Calculated properties

In3 Ir2 [Immm, No. 71] was studied in r2SCAN, where its resistivity times mean free path along worst axis equals 18.8 ×10⁻¹⁶ Ω m².
As2 Ge1 Sr1 [C2/c, No. 15] was studied in r2SCAN+rVV10, where its energy above hull equals 52 meV/atom, its cohesive energy equals 3.72 eV/atom and its density equals 4.89 g/cm³.
Within r2SCAN, Au1 Cl2 H1 Na4 [P2/m, No. 10] is found to have an electron effective mass of 0.30 m_e.
AgTeSe [R3m] was studied in r2SCAN+rVV10, where its interband ε2 (3 eV) equals 7.9 and its interband ε2 (5 eV) equals 4.8.
Within r2SCAN, Zr5Ge2As2 [Cmce] is found to have an interband ε2 (3 eV) of 12 and an interband ε2 (5 eV) of 11.
Al3 Dy2 Si2 [C2/m, No. 12] was studied in r2SCAN, where its elastic constant (C11) equals 199 GPa, its elastic constant (C12) equals 53.6 GPa, its elastic constant (C13) equals 31.2 GPa, its elastic constant (C22) equals 175 GPa, its elastic constant (C23) equals 65.9 GPa and its elastic constant (C33) equals 173 GPa.
Within HSE06 with r2SCAN's spin-orbit shift, a vertical BiTeBr/WSe2 heterostructure of monolayers (remark: unreliable, as it has next to no gap) is found to have a calculated lower sheet's gap of 1.72 eV.
Within r2SCAN, As1 Ce1 F1 O4 [Pnma, No. 62] (remark: without LO-TO splitting) is found to have a highest zone-center phonon of 916 cm-1.
Within r2SCAN+rVV10, La6As2P3S [C2/m] (remark: metallic, and in good metals electrons carry most of the heat) is found to have a bulk over shear modulus of 1.65, a longitudinal sound speed of 5.05 km/s, a transverse sound speed of 2.92 km/s, a mean sound speed of 3.24 km/s, a Debye temperature of 319 K and a minimum lattice thermal conductivity of 0.66 W/(m K).
ZnTe(110) [F-43m] covered by CuAlTe2(110) [I-42d] was studied in r2SCAN+rVV10, where its work of separation equals 0.934 J/m², its shortest distance across equals 2.55 Å and its interface dipole equals 0.149 eV.
Within r2SCAN, CaYAuGa [P4mm] is found to have an electrons per atom (filled shells, Y 4d) of 2.2, a band centre from the Fermi level (filled shells, Y 4d) of -2.52 eV, an electrons per atom (filled shells, Au 5d) of 9.7, a band centre from the Fermi level (filled shells, Au 5d) of -4.85 eV, an electrons per atom (filled shells, Ga 4s) of 1.4 and a band centre from the Fermi level (filled shells, Ga 4s) of -6.06 eV.
Cl7 Rb3 Th1 [Cm, No. 8] was studied in r2SCAN+rVV10, where its volume equals 33.9 Å³/atom.
Within r2SCAN, Ba3ZrIr2O9 [P63/mmc] is found to have a bulk over shear modulus of 2.11, a longitudinal sound speed of 5.53 km/s, a transverse sound speed of 2.98 km/s, a mean sound speed of 3.33 km/s, a Debye temperature of 411 K and a minimum lattice thermal conductivity of 1.1 W/(m K).
the Ga1 V1 (101) surface [P4/mmm, No. 123] (outermost layer Ga1 V1, subsurface Ga1 V1) was studied in r2SCAN, where its tensile surface stress averaged over directions equals 2.5 N/m.
Within r2SCAN, CdZn4O5 [I-4m2] (remark: signs depend on the cell's orientation) is found to have an electrons' part of the Pockels coefficient (r13) of -6.74 pm/V and an electrons' part of the Pockels coefficient (r51) of -6.66 pm/V.
Within r2SCAN, In1 La1 Sr1 [Pnma, No. 62] is found to have a magnetic moment of 0.00 μB/atom.